r2SCAN+rVV10 run on BaSiAs2(110) surface in I-42d finished: surface energy = 0.61 J/m2
r2SCAN+rVV10 run on K2P2S6(011) surface in Immm finished: surface energy = 0.19 J/m2
r2SCAN run on Ni2Cu in P-3m1, (0001) surface finished: surface energy = 1.81 J/m2
r2SCAN+rVV10 run on SnHgAg2S4(001) surface in I-42m (remark: may be polar) finished: surface energy = 0.99 J/m2